Simulation summary

α-BaSnP2O8 by DFT (r2SCAN) → shear modulus 41.6 GPa, Young's modulus 104 GPa, Poisson ratio 0.25, density 4.34 g/cm³, hydrostatic bulk modulus 58.4 GPa, universal anisotropy index 0.89 [lab value: density 4.369 g/cm³ (single crystal, 298 K, X-ray density, single-crystal X-ray diffraction)]
tetragonal CuSr2O2Cl2 in I4/mmm by DFT (r2SCAN) → shear modulus 39.0 GPa, Young's modulus 96.5 GPa, Poisson ratio 0.24, density 4.58 g/cm³, hydrostatic bulk modulus 52.0 GPa, universal anisotropy index 1.2
ruarsite (RuAsS) by DFT (r2SCAN) → shear modulus 115 GPa, Young's modulus 280 GPa, Poisson ratio 0.22, density 7.09 g/cm³, hydrostatic bulk modulus 165 GPa, universal anisotropy index 0.32 [lab value: density 7.08 g/cm³ (arsenopyrite type, 298 K, X-ray density)]
cubic AlLa3 in Pm-3m by DFT (r2SCAN) → shear modulus 19.0 GPa, Young's modulus 49.1 GPa, Poisson ratio 0.29, density 5.95 g/cm³, hydrostatic bulk modulus 39.4 GPa, universal anisotropy index 0.38 [lab value: density 5.576 g/cm³ (cubic, X-ray density)]
tetragonal AlCoCuSe4 in P4_122 by DFT (r2SCAN) → shear modulus 31.2 GPa, Young's modulus 83.6 GPa, Poisson ratio 0.34, density 5.81 g/cm³, hydrostatic bulk modulus 87.8 GPa, universal anisotropy index 0.01
monoclinic Zn2Ba in C2/c by DFT (r2SCAN) → shear modulus 9.1 GPa, Young's modulus 25.0 GPa, Poisson ratio 0.37, density 5.76 g/cm³, hydrostatic bulk modulus 31.0 GPa, universal anisotropy index 1.3
Ba2Pd2Al in Fdd2 by DFT (r2SCAN) → shear modulus 14.0 GPa, Young's modulus 37.8 GPa, Poisson ratio 0.35, density 6.25 g/cm³, hydrostatic bulk modulus 40.5 GPa, universal anisotropy index 1.1
monoclinic Ni2Ti3Hf2 in C2/m by DFT (r2SCAN) → shear modulus 41.5 GPa, Young's modulus 113 GPa, Poisson ratio 0.36, density 8.77 g/cm³, hydrostatic bulk modulus 135 GPa, universal anisotropy index 2.5
rhombohedral InY2La2 in R-3m by DFT (r2SCAN) → shear modulus 21.6 GPa, Young's modulus 54.3 GPa, Poisson ratio 0.26, density 5.67 g/cm³, hydrostatic bulk modulus 37.0 GPa, universal anisotropy index 2.2
Mg6RhPd2 in P-3m1 by DFT (r2SCAN) → shear modulus 27.0 GPa, Young's modulus 72.4 GPa, Poisson ratio 0.34, density 4.98 g/cm³, hydrostatic bulk modulus 75.1 GPa, universal anisotropy index 4.4
monoclinic SnSi2S6 in C2/c by DFT (r2SCAN) → shear modulus 17.7 GPa, Young's modulus 43.2 GPa, Poisson ratio 0.22, density 2.82 g/cm³, hydrostatic bulk modulus 25.6 GPa, universal anisotropy index 1.3
Mg5Al7O16 in P2/m by DFT (r2SCAN) → shear modulus 88 GPa, Young's modulus 228 GPa
orthorhombic Sn2NiCa in Cmcm by DFT (r2SCAN) → shear modulus 32.5 GPa, Young's modulus 83.5 GPa, Poisson ratio 0.28, density 6.43 g/cm³, hydrostatic bulk modulus 61.2 GPa, universal anisotropy index 0.75
orthorhombic HfC2N4 in Fddd by r2SCAN+rVV10 → shear modulus 80 GPa, Young's modulus 207 GPa
hexagonal HfS in P6_3/mmc by DFT (r2SCAN) → shear modulus 97.2 GPa, Young's modulus 242 GPa, Poisson ratio 0.25, density 10.3 g/cm³, hydrostatic bulk modulus 158 GPa, universal anisotropy index 1.2
LaCoGe in P-62m by DFT (r2SCAN) → shear modulus 28 GPa, Young's modulus 75 GPa
RhRuTe4 in P21/c by DFT (r2SCAN) → shear modulus 68.5 GPa, Young's modulus 170 GPa, Poisson ratio 0.24, density 8.77 g/cm³, hydrostatic bulk modulus 110 GPa, universal anisotropy index 0.23
hexagonal Bi3Sc10Te3 in P-62m by DFT (r2SCAN) → shear modulus 35.1 GPa, Young's modulus 90.6 GPa, Poisson ratio 0.29, density 6.43 g/cm³, hydrostatic bulk modulus 72.3 GPa, universal anisotropy index 0.34
monoclinic IrRuTe4 in P2/m by DFT (r2SCAN) → shear modulus 56.0 GPa, Young's modulus 144 GPa, Poisson ratio 0.29, density 9.36 g/cm³, hydrostatic bulk modulus 113 GPa, universal anisotropy index 0.36
cubic SrSi23 in Pm-3n by DFT (r2SCAN) → shear modulus 54.1 GPa, Young's modulus 133 GPa, Poisson ratio 0.23, density 2.29 g/cm³, hydrostatic bulk modulus 83.0 GPa, universal anisotropy index 0.07
Ag2SnSbTe4 in P2/m by r2SCAN+rVV10 → shear modulus 24.7 GPa, Young's modulus 64.9 GPa, Poisson ratio 0.32, density 7.30 g/cm³, hydrostatic bulk modulus 58.5 GPa, universal anisotropy index 0.83
monoclinic MoErO4F in P2_1/c by DFT (r2SCAN) → shear modulus 43.6 GPa, Young's modulus 114 GPa, Poisson ratio 0.31, density 6.04 g/cm³, hydrostatic bulk modulus 97.7 GPa, universal anisotropy index 0.11
tetragonal GaTi2Sb3 in P-4m2 by DFT (r2SCAN) → shear modulus 73 GPa, Young's modulus 175 GPa
orthorhombic SnMg25Se27 in Imm2 by r2SCAN+rVV10 → shear modulus 44 GPa, Young's modulus 108 GPa
monoclinic Nb4BSe5 in C2/m by DFT (r2SCAN) → shear modulus 52.5 GPa, Young's modulus 127 GPa, Poisson ratio 0.21, density 6.54 g/cm³, hydrostatic bulk modulus 71.2 GPa, universal anisotropy index 0.47
monoclinic PtPd4Zr2 in C2/m by DFT (r2SCAN) → shear modulus 65.7 GPa, Young's modulus 176 GPa, Poisson ratio 0.34, density 11.5 g/cm³, hydrostatic bulk modulus 179 GPa, universal anisotropy index 0.73
rhombohedral As2Se3 in R-3m by r2SCAN+rVV10 → shear modulus 26.1 GPa, Young's modulus 64.3 GPa, Poisson ratio 0.23, density 5.56 g/cm³, hydrostatic bulk modulus 34.3 GPa, universal anisotropy index 2.2 [lab value: As2Se3 (amorphous): shear modulus 6.87 GPa (glass, listed for glass transition range), Poisson's ratio 0.289 (ultrasonic sound velocity), density 4.63 g/cm³, bulk modulus 14 GPa; As2Se3 (amorphous, glass): Young's modulus 18.3 GPa]
hexagonal Rh6HfSi4 in P-6m2 by DFT (r2SCAN) → shear modulus 95.2 GPa, Young's modulus 252 GPa, Poisson ratio 0.32, density 9.79 g/cm³, hydrostatic bulk modulus 238 GPa, universal anisotropy index 0.25
tetragonal CsI2F in P4/mmm by r2SCAN+rVV10 → shear modulus 6 GPa, Young's modulus 16 GPa
MoRu8 in I4/mmm by DFT (r2SCAN) → shear modulus 174 GPa, Young's modulus 444 GPa
orthorhombic TiLi4O4 in Cmcm by DFT (r2SCAN) → shear modulus 45.8 GPa, Young's modulus 117 GPa, Poisson ratio 0.27, density 2.61 g/cm³, hydrostatic bulk modulus 85.9 GPa, universal anisotropy index 0.26
tetragonal RhLaAsF in P4/nmm by DFT (r2SCAN) → shear modulus 64.3 GPa, Young's modulus 164 GPa, Poisson ratio 0.27, density 7.84 g/cm³, hydrostatic bulk modulus 119 GPa, universal anisotropy index 0.33